monoclinic magnesium hexafluorozirconate [C2/m] | r²SCAN (remark: doubtful: the cell's symmetry or starting geometry may have kept it from a lower structure) | mean clamped-ion dielectric constant 1.957
AgAuZnCl4 [I-4] | r²SCAN+D4 | mean clamped-ion dielectric constant 3.719 | orientationally averaged refractive index in the long-wavelength limit 1.928
orthorhombic LaYBi₂O₄Se₂ [Amm2] | GGA-PBEsol | mean clamped-ion dielectric constant 9.014 | orientationally averaged refractive index in the long-wavelength limit 3.002
tetragonal scandium niobate [I4₁/a] | GGA-PBEsol | mean clamped-ion dielectric constant 5.726 | orientationally averaged refractive index in the long-wavelength limit 2.393 | extraordinary minus ordinary refractive index -0.134
orthorhombic Sr₂ZnO₃ [Immm] | LDA | mean clamped-ion dielectric constant 4.539 | orientationally averaged refractive index in the long-wavelength limit 2.131
orthorhombic BeCdSeTe [Pmm2], +1.5% uniaxial strain along [001] | GGA-PBEsol (remark: doubtful) | mean clamped-ion dielectric constant 7.993 | orientationally averaged refractive index in the long-wavelength limit 2.827
cubic HfSi₃C₄ [P4̄3m], Imm2 order with 50% unlike pairs | AK13 | mean clamped-ion dielectric constant 8.348 | strong-absorption onset (α = 10 μm⁻¹) 3.326 eV | reflectivity at 589 nm 25.97 % | n at 589 nm 3.078 | extinction coefficient at 589 nm 0.000 | n at 193 nm 2.916
Li2SiF6 [P-31m], on the lattice of Li2TiF6 | LDA | mean clamped-ion dielectric constant 2.010 | orientationally averaged refractive index in the long-wavelength limit 1.418 | extraordinary minus ordinary refractive index 0.006